We ran r2SCAN meta-GGA on tetragonal yttrium oxychloride and found that its Cl-site Vzz is -0.80 ×10²¹ V/m², its η of the EFG at Cl is 0.00, its size of the Cl NMR quadrupolar coupling CQ is 1.57 MHz and its highest ν_NQR(Cl) is 0.786 MHz.
We ran r²SCAN+rVV10 on lead bismuth bromide (PbBiBr5) (space group P21/m) and found that its Pb-site Vzz is 7.44 ×10²¹ V/m², its η of the EFG at Pb is 0.08, its Bi-site Vzz is -8.01 ×10²¹ V/m², its η of the EFG at Bi is 0.65, its size of the Bi NMR quadrupolar coupling CQ is 81.7 MHz and its highest ν_NQR(Bi) is 13.1 MHz.
We ran r2SCAN meta-GGA on intermetallic Sc8Cu2Al (space group C2/m) and found that its Cu-site Vzz is -2.61 ×10²¹ V/m², its η of the EFG at Cu is 0.67, its size of the Cu NMR quadrupolar coupling CQ is 13.9 MHz, its highest ν_NQR(Cu) is 7.44 MHz, its Al-site Vzz is -0.51 ×10²¹ V/m² and its η of the EFG at Al is 0.86.
We ran r2SCAN meta-GGA on intermetallic ZrCo2Pt (space group P4/mmm) and found that its Zr-site Vzz is 2.08 ×10²¹ V/m², its η of the EFG at Zr is 0.00, its size of the Zr NMR quadrupolar coupling CQ is 8.83 MHz, its highest ν_NQR(Zr) is 2.65 MHz and its Co-site Vzz is 4.68 ×10²¹ V/m².
When C1 Fe1 Ge2 Mn1 Y2 (space group Cm) is calculated with r2SCAN meta-GGA, the C-site Vzz is -2.37 ×10²¹ V/m² and the η of the EFG at C is 0.33.
We ran r²SCAN+rVV10 on As4 Br1 Cs1 O6 (space group P6/mmm) and found that its Cs-site Vzz is 1.57 ×10²¹ V/m², its η of the EFG at Cs is 0.00, its size of the Cs NMR quadrupolar coupling CQ is 0.130 MHz, its highest ν_NQR(Cs) is 0.028 MHz, its As-site Vzz is -24.9 ×10²¹ V/m² and its η of the EFG at As is 0.00.
When intermetallic CaCuSn2 (space group Cmcm) is calculated with r2SCAN meta-GGA, the Ca-site Vzz is -0.24 ×10²¹ V/m², the η of the EFG at Ca is 0.39, the size of the Ca NMR quadrupolar coupling CQ is 0.238 MHz, the highest ν_NQR(Ca) is 0.050 MHz, the Cu-site Vzz is 0.75 ×10²¹ V/m² and the η of the EFG at Cu is 0.23.
When Cu1 I1 Mn1 O6 (space group P42nm) is calculated with r2SCAN meta-GGA, the Cu-site Vzz is -13.0 ×10²¹ V/m², the η of the EFG at Cu is 0.11, the size of the Cu NMR quadrupolar coupling CQ is 69.3 MHz, the highest ν_NQR(Cu) is 34.7 MHz, the Mn-site Vzz is -3.69 ×10²¹ V/m² and the η of the EFG at Mn is 0.72.